First-principles data

1. Ba2CuCl4I2 (No. 139): LDA net moment 0.00 μB/formula unit
2. PuOsGeH2 (No. 63): r2SCAN net moment 0.00 μB/formula unit
3. Fe4N (No. 166): PBEsol net moment 6.52 μB/formula unit
4. AgIrS2 (No. 166): HSE06 net moment 0.00 μB/formula unit
5. Sc6RuIn3 (No. 11): r2SCAN net moment 0.00 μB/formula unit
6. Cu2CrO2 (No. 164): PBEsol+U (remark: not the ground state) net moment 2.76 μB/formula unit
7. CoPd2ZrO6 (No. 65): r2SCAN+U net moment 0.00 μB/formula unit
8. VRuBi (No. 129): r2SCAN+rVV10 net moment 0.00 μB/formula unit
9. HfZrAl6 (No. 107): PBEsol net moment 0.00 μB/formula unit
10. ilmenite TiFeO3 (R-3): HSE06 net moment 4.0 μB/formula unit
11. Mn2CoSn3 (No. 65): r2SCAN net moment 8.08 μB/formula unit
12. Cs4CrSiBr12 (No. 166): TM (remark: another spin order may be lower) net moment 2.42 μB/formula unit
13. Pd4Ni (No. 139): LDA (VWN) net moment 1.82 μB/formula unit
14. Sr4TiTa3O12 (No. 124): r2SCAN net moment 0.00 μB/formula unit
15. SrCaMnGeO6 (No. 7): r2SCAN (remark: the magnetic order is undecided) net moment 3.0 μB/formula unit
16. NaGaTe2 (I4/mcm): r2SCANh net moment 0.00 μB/formula unit
17. K2CdPb (Cmcm): r2SCAN+rVV10 net moment 0.00 μB/formula unit
18. WReS4 (No. 187): rev-vdW-DF2 net moment 0.38 μB/formula unit
19. Bi2ZnTiO6 (No. 107): r2SCAN net moment 0.00 μB/formula unit
20. FeCo3Ni3 (No. 176): r2SCAN net moment 10.13 μB/formula unit
21. PbFeO(BO3) (Pnma): HSE06 (remark: in its own antiferromagnetic order) net moment 0.00 μB/formula unit
22. ThTa2O7 (No. 12): r2SCAN+rVV10 net moment 0.00 μB/formula unit
23. NiHfTa2O8 (No. 3): PBE net moment 0.00 μB/formula unit
24. SrLaTa2N5 (No. 123): PBEsol net moment 0.00 μB/formula unit
25. BaRhP (P213): r2SCAN net moment 0.00 μB/formula unit
26. GdNb3Mo2H4 (No. 123): r2SCAN net moment 7.11 μB/formula unit
27. HgAsO3 (No. 162): r2SCAN+rVV10 net moment 0.00 μB/formula unit
28. CuMgZnF6 (P42nm): r2SCAN+U net moment 0.00 μB/formula unit
29. HfMo2 (No. 227): revTPSS net moment 0.00 μB/formula unit
30. ScMoO4 (No. 60): r2SCANh net moment 0.00 μB/formula unit
31. Ca3CTe (No. 12): r2SCAN net moment 0.00 μB/formula unit
32. CaIn (No. 221): r2SCAN+rVV10 net moment 0.00 μB/formula unit